Q: What does r2SCAN and r2SCAN+rVV10 give for C4H12BKO12Sr [P1]?
A: The electronic dielectric constant is 2.43, the ionic permittivity is 2.95, the index of refraction is 1.56, the optical birefringence is 0.085, the sub-bandgap reflectance is 0.048 and the electronic polarizability αe is 21.7 Å³ per formula unit.

Q: What does HSE06 give for MnHf(AsO4)2 [I-4m2]?
A: The electronic dielectric constant is 3.59, the index of refraction is 1.89, the optical birefringence is 0.133, the sub-bandgap reflectance is 0.095 and the electronic polarizability αe is 15.5 Å³ per formula unit.